When Mo3S6I2 [P-62m] is calculated with r²SCAN+D4, the cell volume V is 311.7 Å³, the number of formula units Z is 1 and the volume per atom is 28.34 Å³.
We ran r²SCANh on CaLaSc2Ta4O12 [Pmmm] and found that its cell volume (Z = 2) is 500.4 Å³.
When Mg3CuZn2 [P4/mmm] is calculated with r²SCAN+D3(BJ)+SOC, the volume of the unit cell is 96.82 Å³, the number of formula units Z is 1 and the volume per atom is 16.14 Å³.
When KSrCO3F [P-6m2] is calculated with r²SCAN+D3(BJ)-ATM, the unit cell volume is 111.1 Å³ and the number of formula units Z is 1.